Calculated properties

According to PBEsol + spin-orbit coupling, BaIrCuAl$_{5}$ (Imm2, no. 44) has a superconducting temperature at other mu star (0.10) of 0.00 K and a superconducting temperature at other mu star (0.16) of 0.00 K. At the hybrid DFT (HSE06) level, Sr$_{2}$Sb$_{2}$O$_{7}$ (Fd$\bar{3}$m, no. 227) shows a computed least direct gap of 0.10 eV, a density of 5.98 g/cm³ and an energy above competing phases of 88 meV/atom.